Simulation summary

HSE06 gives Tl₂VBr₄ (#55) a sizes of the largest moments within atomic spheres (V) of 2.59 μB. r2SCAN+rVV10 predicts that the (100) surface of CH3CoNa3O7P2 (P21/m) (ending in O (out of PO) over 2 H, C, P (out of PO) and Na) has a tensile surface stress averaged over directions of -0.2 N/m.